Calculated properties

r2SCAN meta-GGA run on Li4PdZrO6 [C2] finished: E_f = -2.18 eV per atom
r2SCAN meta-GGA run on BaAl4(112) surface [I4/mmm], terminated by Al over BaAl2 finished: Al surface-atom displacement along the outward normal, referenced to the slab center = -0.19 Å
r2SCAN meta-GGA run on BaRhGe2 [Cmcm] finished: density of states at the Fermi energy = 0.51 per eV per atom
r2SCAN meta-GGA run on Mg2Ni3Al [R-3m] finished: E_f = -0.34 eV per atom
r2SCAN+rVV10 and r2SCAN run on ordered GaSb0.5P0.5 [P-4m2] finished: mean ε∞ = 12.41
r2SCAN meta-GGA run on ScZn2 [P63/mmc] finished: rigidity modulus = 59.2 GPa, modulus of elasticity = 146 GPa, Poisson coefficient = 0.23, volumetric mass density = 5.89 g/cm3, inverse volume compressibility = 91.8 GPa, elastic anisotropy (universal index) = 0.00
r2SCAN shifted to the HSE06 gap run on Sr4GeN4 [C2/c] finished: calculated absorption onset energy minus bandgap = 0.45 eV, direct absorption onset at α = 10 μm⁻¹ = 2.92 eV, direct optical absorption coefficient α at λ = 589 nm = 0.0092 per μm, ideal solar cell efficiency for a 0.5 μm thick absorber with direct absorption only = 11.9 %
r2SCAN meta-GGA run on cubic double perovskite strontium zinc tungstate finished: average Bader volume of Sr = 16.2 Å3, average Bader volume of Zn = 8.1 Å3, average Bader volume of W = 8.3 Å3, average Bader volume of O = 12.8 Å3
r2SCAN+rVV10 and r2SCAN run on Ba2GeSe2S2 [P21/m] finished: average LO phonon energy = 20 meV
r2SCAN+rVV10 with HSE06 band edges run on La2MgZnTe5 [Cmc21], interstitial H finished: ε(+1/-1) − Ev = 0.66 eV, Ec − ε(+1/-1) = 0.71 eV
r2SCAN with HSE06 band edges run on CdZn4Se5 [R3m], Li on Cd's site (remark: further charges may be stable) finished: ε(0/-1) − Ev = 0.27 eV, Ec − ε(0/-1) = 1.63 eV
r2SCAN+rVV10 run on ordered Sr0.2Ca0.8Se(31-2) surface [C2/m], terminated by SrCa4Se5 over SrCa4Se5, from the bulk band edges finished: surface ionization energy = 4.89 eV
r2SCAN meta-GGA run on CdSb-type zinc monoantimonide, evaluated at temperature T = 300 K finished: intragranular κ_lat along the a axis (grain size 100 nm) = 1.3 W m-1 K-1, phonon thermal conductivity in the b direction inside one 100 nm grain = 1.3 W m-1 K-1, κL ∥ c (within one 100 nm grain) = 1.4 W m-1 K-1
DFT-LDA run on CdCu4S5 [I-4] (remark: doubtful: it includes the strain energy of another functional's geometry) finished: E_f = -0.29 eV per atom
r2SCAN meta-GGA run on NaPr(SeO4)2 [P-1] finished: rms displacement u_rms of Se along [100] at T = 298 K = 0.083 Å, rms displacement of Se along the b axis at 298 K = 0.088 Å, rms displacement of Se along c at 298 K = 0.093 Å, rms displacement u_rms of O along [100] at T = 298 K = 0.114 Å, rms displacement of O along the b axis at 298 K = 0.123 Å, rms displacement of O along c at 298 K = 0.128 Å
SOGGA run on CsOsF6 (cesium hexafluoroosmate(V)) [R-3m] finished: volume = 18.5 Å³/atom